We ran r2SCAN meta-GGA on orthorhombic ZrAuGaSn (Pmmm) and found that its V_zz(Zr) is -2.41 ×10²¹ V/m², its Zr quadrupolar asymmetry parameter η_Q is 0.23, its magnitude of C_Q(Zr) is 10.3 MHz, its highest Zr NQR frequency is 3.04 MHz, its V_zz(Ga) is 10.0 ×10²¹ V/m² and its Ga quadrupolar asymmetry parameter η_Q is 0.28. When monoclinic CsNbCl6 (C2/c) is calculated with r2SCAN+rVV10, the V_zz(Cs) is -0.61 ×10²¹ V/m², the Cs quadrupolar asymmetry parameter η_Q is 0.78, the magnitude of C_Q(Cs) is 0.051 MHz, the highest Cs NQR frequency is 0.010 MHz, the V_zz(Nb) is -0.40 ×10²¹ V/m² and the Nb quadrupolar asymmetry parameter η_Q is 0.34. We ran r2SCAN meta-GGA on tetragonal La2IrAgAu (P4/nmm) and found that its V_zz(Ag) is 1.21 ×10²¹ V/m² and its Ag quadrupolar asymmetry parameter η_Q is 0.00. We ran r2SCAN+rVV10 on Sr4Zn3Sb8 (I-42m) and found that its V_zz(Sr) is 1.60 ×10²¹ V/m², its Sr quadrupolar asymmetry parameter η_Q is 0.87, its magnitude of C_Q(Sr) is 11.8 MHz and its highest Sr NQR frequency is 1.84 MHz. We ran r2SCAN meta-GGA on tetragonal Zr2IrGe2 (P4/mbm) and found that its V_zz(Zr) is -4.27 ×10²¹ V/m², its Zr quadrupolar asymmetry parameter η_Q is 0.83, its magnitude of C_Q(Zr) is 18.2 MHz, its highest Zr NQR frequency is 4.94 MHz and its V_zz(Ge) is 7.12 ×10²¹ V/m². We ran r2SCAN meta-GGA on triclinic RbH3As4O12 (P1) and found that its V_zz(Rb) is -2.08 ×10²¹ V/m², its Rb quadrupolar asymmetry parameter η_Q is 0.76, its magnitude of C_Q(Rb) is 6.70 MHz and its highest Rb NQR frequency is 3.66 MHz. When orthorhombic Ca2Pt4Ge3 (Cmce) is calculated with r2SCAN meta-GGA, the V_zz(Ca) is 1.40 ×10²¹ V/m², the Ca quadrupolar asymmetry parameter η_Q is 0.72, the magnitude of C_Q(Ca) is 1.38 MHz and the highest Ca NQR frequency is 0.280 MHz. We ran r2SCAN meta-GGA on tetragonal WNi6Zn (P4/mmm) and found that its V_zz(W) is 3.62 ×10²¹ V/m², its W quadrupolar asymmetry parameter η_Q is 0.00, its V_zz(Zn) is 0.78 ×10²¹ V/m², its Zn quadrupolar asymmetry parameter η_Q is 0.00, its magnitude of C_Q(Zn) is 2.30 MHz and its highest Zn NQR frequency is 0.689 MHz. We ran r2SCAN+rVV10 on Li2PaSe3 (Immm) and found that its V_zz(Li) is 0.013 ×10²¹ V/m², its Li quadrupolar asymmetry parameter η_Q is 0.44, its magnitude of C_Q(Li) is 0.013 MHz and its highest Li NQR frequency is 0.007 MHz. When orthorhombic Y4As3P (Cmmm) is calculated with r2SCAN meta-GGA, the V_zz(P) is -0.11 ×10²¹ V/m² and the P quadrupolar asymmetry parameter η_Q is 0.71. When monoclinic Rb2TaCl4F2 (C2/m) is calculated with r2SCAN+rVV10, the V_zz(Rb) is -0.48 ×10²¹ V/m², the Rb quadrupolar asymmetry parameter η_Q is 0.46, the magnitude of C_Q(Rb) is 1.56 MHz, the highest Rb NQR frequency is 0.805 MHz, the V_zz(Ta) is -15.9 ×10²¹ V/m² and the Ta quadrupolar asymmetry parameter η_Q is 0.08. When monoclinic V3CrRh (C2/m) is calculated with r2SCAN meta-GGA, the V_zz(Cr) is 1.94 ×10²¹ V/m², the Cr quadrupolar asymmetry parameter η_Q is 0.19, the magnitude of C_Q(Cr) is 7.03 MHz and the highest Cr NQR frequency is 3.54 MHz.